[r2SCAN] PtBe₂ [P4/nmm]: magnetic moment = 0.00 μB per formula unit
[r²SCAN+rVV10] layered perovskite K₂MgF₄: magnetic moment = 0.00 μB per formula unit
[LDA] Pd₅Ni₂Sb [I4/mmm] (remark: other calculations of this phase find no net moment): magnetic moment = 1.32 μB per formula unit
[r²SCAN+U] La₁₂Ni₆O₂₅ [C222]: magnetic moment = 3.49 μB per formula unit
[r²SCAN+rVV10] Pd2Sn2S15 [P1]: magnetic moment = 0.00 μB per formula unit
[r²SCAN+U] CaFe₂O₄ [Pmmn]: magnetic moment = 0.00 μB per formula unit
[r2SCAN] Na₂W₄O₁₃ [C2/m]: magnetic moment = 0.00 μB per formula unit
[r2SCAN] Ca₄ThB₁₀C₁₀ [P4/m]: magnetic moment = 0.00 μB per formula unit
[PBE] CrTaO2S2 [Cmmm] (remark: another spin order may be lower): magnetic moment = 2.80 μB per formula unit
[HSEsol] Ba₃NiO₄ [R-3c]: magnetic moment = 0.00 μB per formula unit
[r²SCAN+U] Cu3Mg4Fe3Sb2O15 [P-62m] (remark: the magnetic order is undecided): magnetic moment = 5.00 μB per formula unit
[PBEsol] PuTa2Rh9 [P-3m1] (remark: another spin order may be lower): magnetic moment = 3.1 μB per formula unit
[LDA] Ni₂SiO₄ [Fd-3m] (remark: other calculations of this phase find no net moment): magnetic moment = 4.00 μB per formula unit
[r2SCAN] Fe₄IrAl₅ [Pmmm]: magnetic moment = 0.00 μB per formula unit
[r²SCAN+rVV10] YBO₃ [P2₁/c]: magnetic moment = 0.00 μB per formula unit
[HSE06] NaAl₅Ti₂O₁₂ [Pbam]: magnetic moment = 0.00 μB per formula unit